formula; space group; functional; me* [m_0]
Li2TeBr6; P-31m; MVS; 0.91
Ca3PIBr2; P4/mmm; DFT (PBEsol); 0.33